Computed values

| Formula | Symmetry | Method | Computed Eg^dir [eV] |
|---|---|---|---|
| tetragonal AcInOTe₂ | P4/nmm | GGA-PBEsol | 0.165 |